Computed values

## CsCl-type HgLa (Pm-3m)
MACE-MPA-0 (machine-learned potential) results
cell volume (2 atoms): 60.25 Å³

## Be2KBO3Br2 (R32)
SevenNet-l3i5 (machine-learned potential) results
cell volume (hexagonal axes, Z = 3): 497.6 Å³

## AlB2-type titanium diboride (P6/mmm)
r2SCAN+rVV10 results
cell volume: 25.44 Å³
number of formula units Z: 1
volume per atom: 8.480 Å³

## CaInO2Br (C2/m)
HSE06 results
cell volume: 382.9 Å³
number of atoms in the cell: 20
volume per atom: 19.14 Å³

## 3R-MoSSe (R3m)
LDA results
cell volume (hexagonal axes, Z = 3): 162.4 Å³
volume per atom: 18.05 Å³

## diamond cubic silicon
MS2 results
cell volume (8 atoms): 160.7 Å³
volume per atom: 20.09 Å³

## V4HfS5Se5 (P3m1)
PBE+D3(BJ) results
cell volume (15 atoms): 278.4 Å³
volume per atom: 18.56 Å³

## SrFe2Ga5 (Immm)
HSE12s results
remark: doubtful
cell volume (16 atoms): 312.0 Å³

## Bi3In5 (I4/mcm)
r2SCAN+rVV10 results
cell volume (Z = 4): 905.9 Å³

## Sn2Nb3Ti3 (Pmm2)
r2SCAN results
cell volume (8 atoms): 147.3 Å³

## Na2Cu2Si4O11 (P-1)
r2SCAN results
cell volume (Z = 1): 262.6 Å³

## Au2Ca3 (R-3)
r2SCAN results
cell volume (hexagonal axes): 1245 Å³
number of formula units Z: 9

## RhPd2Cr (P4/mmm)
PET-OMat-S (machine-learned potential) results
cell volume (4 atoms): 57.36 Å³

## ordered CdS0.2Se0.8 (R3m)
PET-OMat-S (machine-learned potential) results
cell volume (hexagonal axes, 30 atoms): 873.5 Å³

## Al2Ir (Cmcm)
PBEsol results
cell volume: 543.0 Å³
number of atoms in the cell: 36

## scandium monotelluride (ScTe) (P63/mmc)
LDA results
cell volume (8 atoms): 188.0 Å³
volume per atom: 23.50 Å³